a learned potential (on structures that it relaxed and DFT didn't) run on glaserite-type K3ScV2O8, ion: K, by: vacancy, directions: 3 finished: MLIP migration energy for three-dimensional vacancy-mediated K diffusion = 3.01 eV